DFT results

[HSE] AgHgAsO4 (space group I-4): mass density = 6.009 g/cc, ⟨dNN⟩ = 1.871 Å, unit-cell parameter a = 5.000 Å, avg. NN distance at the Hg site (4 neighbors) = 2.236 Å